Calculated properties

We ran r²SCAN+DMFT at 600 K with a fixed double counting on Ti<sub>10</sub>GeSb<sub>6</sub> (space group P-31m) and found that its proportion of states on the magnetic ions at the poorer edge of the DMFT band gap, defined as 0 if the gap is absent or set by a broad band is 0.00 % and its electronic heat capacity coefficient by DMFT is 30.8 mJ/(mol K²). We ran PBEsol+DMFT at 600 K with a fixed double counting on Co<sub>3</sub>Ni<sub>2</sub>Cu<sub>8</sub> (space group R-3m) (double counting: fixed, bands: pbesol, kelvin: 600) and found that its proportion of states on the magnetic ions at the poorer edge of the DMFT band gap, defined as 0 if the gap is absent or set by a broad band is 0.00 % and its electronic heat capacity coefficient by DMFT is 127 mJ/(mol K²). We ran r²SCAN+DMFT at 600 K with a fixed double counting on MAX-phase Ti<sub>2</sub>AlN and found that its proportion of states on the magnetic ions at the poorer edge of the DMFT band gap, defined as 0 if the gap is absent or set by a broad band is 0.00 % and its electronic heat capacity coefficient by DMFT is 4.8 mJ/(mol K²). In the lab, it shows a Sommerfeld coefficient of 5.92 mJ/(mol K²) (MAX phase, low-temperature heat capacity). We ran r²SCAN+DMFT at 600 K with a fixed double counting on Ni<sub>2</sub>PdCu<sub>2</sub> (space group I4/mmm) (double counting: fixed, bands: r2scan, kelvin: 600) and found that its proportion of states on the magnetic ions at the poorer edge of the DMFT band gap, defined as 0 if the gap is absent or set by a broad band is 0.00 % and its electronic heat capacity coefficient by DMFT is 33.0 mJ/(mol K²). We ran r²SCAN+DMFT at 600 K with a fixed double counting on V<sub>5</sub>Ga<sub>2</sub>C<sub>3</sub> (space group R-3m) and found that its proportion of states on the magnetic ions at the poorer edge of the DMFT band gap, defined as 0 if the gap is absent or set by a broad band is 0.00 % and its electronic heat capacity coefficient by DMFT is 14 mJ/(mol K²). When TiCrMnC (space group P4/nmm) (double counting: fixed, bands: r2scan, kelvin: 600) is calculated with r²SCAN+DMFT at 600 K with a fixed double counting, the proportion of states on the magnetic ions at the poorer edge of the DMFT band gap, defined as 0 if the gap is absent or set by a broad band is 0.00 % and the electronic heat capacity coefficient by DMFT is 14.8 mJ/(mol K²). We ran r²SCAN+DMFT at 600 K with a fixed double counting on LaCo<sub>2</sub>Ga<sub>5</sub> (space group Immm) and found that its proportion of states on the magnetic ions at the poorer edge of the DMFT band gap, defined as 0 if the gap is absent or set by a broad band is 0.00 % and its electronic heat capacity coefficient by DMFT is 11.52 mJ/(mol K²). When Cr<sub>3</sub>N<sub>2</sub> (space group I4/mmm) (double counting: fixed, bands: r2scan, kelvin: 600) is calculated with r²SCAN+DMFT at 600 K with a fixed double counting, the proportion of states on the magnetic ions at the poorer edge of the DMFT band gap, defined as 0 if the gap is absent or set by a broad band is 0.00 % and the electronic heat capacity coefficient by DMFT is 43.5 mJ/(mol K²). When Mg<sub>2</sub>Ti<sub>5</sub>C<sub>3</sub> (space group R-3m) is calculated with r²SCAN+DMFT at 600 K with a fixed double counting, the proportion of states on the magnetic ions at the poorer edge of the DMFT band gap, defined as 0 if the gap is absent or set by a broad band is 0.00 % and the electronic heat capacity coefficient by DMFT is 11.3 mJ/(mol K²). When ZrTiVMn<sub>3</sub> (space group P6<sub>3</sub>mc) (double counting: fixed, bands: pbesol, kelvin: 600) is calculated with PBEsol+DMFT at 600 K with a fixed double counting, the proportion of states on the magnetic ions at the poorer edge of the DMFT band gap, defined as 0 if the gap is absent or set by a broad band is 0.00 % and the electronic heat capacity coefficient by DMFT is 27.0 mJ/(mol K²). When Ti<sub>6</sub>CrFe<sub>5</sub>N<sub>2</sub> (space group Imma) is calculated with PBEsol+DMFT at 600 K with a fixed double counting, the proportion of states on the magnetic ions at the poorer edge of the DMFT band gap, defined as 0 if the gap is absent or set by a broad band is 0.00 % and the electronic heat capacity coefficient by DMFT is 56 mJ/(mol K²). We ran r²SCAN+DMFT at 600 K with a fixed double counting on ZrNiGa (space group P-62c) (double counting: fixed, bands: r2scan, kelvin: 600) and found that its proportion of states on the magnetic ions at the poorer edge of the DMFT band gap, defined as 0 if the gap is absent or set by a broad band is 0.00 % and its electronic heat capacity coefficient by DMFT is 2.79 mJ/(mol K²).